First-principles data

Calculations on ordered W0.5Mo0.5Si2 in P4/mmm, no. 123 with Meep, on r2SCAN yield a wire-grid extinction ratio at 365 nm of 50.7 dB and a wire-grid transmittance at 365 nm of 52 %.
Calculations on ScPdSn in P-62m with Meep, on r2SCAN yield a wire-grid extinction ratio at 365 nm of 31.6 dB and a wire-grid transmittance at 365 nm of 66 %.
With Meep, on r2SCAN, we obtain for Ti3H4 in Fd-3m, no. 227 a wire-grid extinction ratio at 365 nm of 29.6 dB and a wire-grid transmittance at 365 nm of 67 %.
Calculations on BaCaSi in P4/nmm, no. 129 (gap: HSE06, wavelength: 365, period: 100, width: 30, height: 150) with Meep, on r2SCAN with the gap of HSE06 yield a wire-grid extinction ratio at 365 nm of 29.2 dB and a wire-grid transmittance at 365 nm of 65 %.
Calculations on Mn3Fe in Pmmm, no. 47 with Meep, on r2SCAN yield a wire-grid extinction ratio at 365 nm of 32.1 dB and a wire-grid transmittance at 365 nm of 67 %.
Calculations on Ti2Ni2In in P42/mnm with Meep, on r2SCAN yield a wire-grid extinction ratio at 365 nm of 31.1 dB and a wire-grid transmittance at 365 nm of 66 %.